Calculated properties

YTi2Ru3 (space group P4/mmm) was studied in r²SCAN, where its g(E_F) equals 0.32 per eV per atom.
NbVW2 (space group F-43m) was studied in r²SCAN, where its g(E_F) equals 0.82 per eV per atom.
Sr2PtP (space group P21/m) was studied in r²SCAN+rVV10, where its g(E_F) equals 0.50 per eV per atom.
La3YAl8 (space group P3m1) was studied in r²SCAN, where its g(E_F) equals 0.65 per eV per atom.